First-principles data

YFe4Al8 (space group I4/mmm) / r²SCAN / vibrational contribution to the free energy at 50 K 46 meV atom⁻¹ / vibrational contribution to the free energy at 100 K 45 meV atom⁻¹ / vibrational contribution to the free energy at 200 K 34 meV atom⁻¹ / vibrational contribution to the free energy at 298 K 15 meV atom⁻¹ / vibrational contribution to the free energy at 600 K -87 meV atom⁻¹ / vibrational contribution to the free energy at 1000 K -279 meV atom⁻¹